Calculated properties

- TaNb₂W₂V (Cmmm): r²SCAN+SOC unit-cell volume 197.4 Å³, number of atoms in the cell 12, volume per atom 16.45 Å³
- Zn₂HfGeO₆ (R3): HSE06 unit cell volume (hexagonal axes, Z = 3) 320.9 Å³
- CoNiAg (I4mm): HSE06 (remark: doubtful: the cell isn't fully relaxed) unit cell volume (6 atoms) 84.00 Å³
- SrAgAl₆ (P4/mmm): PBEsol cell volume V (Z = 1) 162.8 Å³